Simulation summary

Q: What does SCC-DFTB (tight binding) give for lonsdaleite Si?
A: The cell volume (4 atoms) is 81.48 Å³.

Q: What does r²SCAN+rVV10 give for Cu3Ge2Sb5 [P1]?
A: The cell volume V is 1850 Å³ and the number of formula units Z is 8.

Q: What does HSE give for MgScRhSn [F-43m]?
A: The unit-cell volume (Z = 4) is 295.7 Å³ and the volume per atom is 18.48 Å³.

Task: estimate the SCAN+rVV10 result for InAsS [P2_1/m].
Answer: unit-cell volume 130.2 Å³ and number of formula units Z 2

Q: What does rMS-RPBEl give for Ti2Mo2Pt [I4/mmm]?
A: The unit cell volume (10 atoms) is 156.3 Å³.

Task: estimate the PET-OMat-S (machine-learned potential) result for MgMn4S6 [R-3].
Answer: unit cell volume (hexagonal axes) 585.9 Å³ and number of formula units Z 3

Q: What does optB86b-vdW give for ZrHfRu2 [P4/mmm]?
A: The volume of the conventional unit cell is 67.77 Å³ and the number of formula units Z is 1.

Q: What does r²SCAN give for Ba2CuO2I2 [I4/mmm]?
A: The cell volume (Z = 2) is 369.3 Å³.

Task: estimate the r²SCAN result for Pr4MnFe3Si4 [P-4m2].
Answer: unit cell volume 244.0 Å³ and number of atoms in the cell 12

Task: estimate the r²SCAN result for Ca2LaSbO6 [P21/c].
Answer: unit cell volume 280.0 Å³, number of formula units Z 2 and volume per atom 14.00 Å³

Task: estimate the LDA result for Li5NBr2 [Immm].
Answer: volume of the unit cell (Z = 2) 257.3 Å³

Q: What does r²SCAN give for La2MgIn [Pmmm]?
A: The unit cell volume (Z = 1) is 123.5 Å³.

Q: What does r²SCAN give for NaLiMgZrSe4 [P2/m]?
A: The cell volume (8 atoms) is 175.6 Å³.

Q: What does GGA-PBEsol give for ZnSe?
A: The cell volume V is 178.8 Å³ and the number of formula units Z is 4.

Task: estimate the r²SCAN result for CsNaIn2O2 [Cm].
Answer: volume of the unit cell (12 atoms) 303.9 Å³

Task: estimate the GGA-PBE result for HgZnS2 [R3m].
Answer: unit-cell volume (hexagonal axes, 12 atoms) 284.3 Å³